Computed values

Calculations on Bi6ZnO8(SO4)2 in No. 5 with r2SCAN yield a Zn-site Vzz of -16.0 ×10²¹ V/m², an asymmetry parameter η of the Zn EFG tensor of 0.05, a Zn quadrupolar coupling constant CQ (absolute value) of 47.3 MHz, a highest Zn NQR frequency of 14.2 MHz, a S-site Vzz of -1.93 ×10²¹ V/m² and an asymmetry parameter η of the S EFG tensor of 0.74. With r2SCAN, we obtain for FeN2 in Pnnm a Fe-site Vzz of 11.8 ×10²¹ V/m², an asymmetry parameter η of the Fe EFG tensor of 0.76, a N-site Vzz of 4.01 ×10²¹ V/m², an asymmetry parameter η of the N EFG tensor of 0.24, a N quadrupolar coupling constant CQ (absolute value) of 1.98 MHz and a highest N NQR frequency of 1.61 MHz. With r2SCAN, we obtain for La4MgSn12 in No. 229 a La-site Vzz of 1.89 ×10²¹ V/m², an asymmetry parameter η of the La EFG tensor of 0.00, a La quadrupolar coupling constant CQ (absolute value) of 9.40 MHz, a highest La NQR frequency of 2.02 MHz and a Mg-site Vzz of 0.00 ×10²¹ V/m². With r2SCAN, we obtain for Mg2MoPd9 in No. 123 a Mg-site Vzz of 0.17 ×10²¹ V/m², an asymmetry parameter η of the Mg EFG tensor of 0.00, a Mg quadrupolar coupling constant CQ (absolute value) of 0.817 MHz, a highest Mg NQR frequency of 0.245 MHz, a Mo-site Vzz of 1.43 ×10²¹ V/m² and an asymmetry parameter η of the Mo EFG tensor of 0.00. With r2SCAN, we obtain for Y3AlN in No. 221 an Y-site Vzz of -16.0 ×10²¹ V/m², an asymmetry parameter η of the Y EFG tensor of 0.00, an Al-site Vzz of 0.00 ×10²¹ V/m² and a N-site Vzz of 0.00 ×10²¹ V/m². With r2SCAN, we obtain for NiPS in Pca21 a Ni-site Vzz of -1.44 ×10²¹ V/m², an asymmetry parameter η of the Ni EFG tensor of 0.41, a Ni quadrupolar coupling constant CQ (absolute value) of 5.63 MHz, a highest Ni NQR frequency of 2.89 MHz, a P-site Vzz of 6.75 ×10²¹ V/m² and an asymmetry parameter η of the P EFG tensor of 0.23. Calculations on SrCuScTe3 in No. 11 with r²SCAN+rVV10 yield a Sr-site Vzz of 1.65 ×10²¹ V/m², an asymmetry parameter η of the Sr EFG tensor of 0.98, a Sr quadrupolar coupling constant CQ (absolute value) of 12.2 MHz, a highest Sr NQR frequency of 1.87 MHz, a Cu-site Vzz of 1.27 ×10²¹ V/m² and an asymmetry parameter η of the Cu EFG tensor of 0.31. With r2SCAN, we obtain for SrAu in No. 63 a Sr-site Vzz of 1.33 ×10²¹ V/m², an asymmetry parameter η of the Sr EFG tensor of 0.91, a Sr quadrupolar coupling constant CQ (absolute value) of 9.78 MHz and a highest Sr NQR frequency of 1.51 MHz.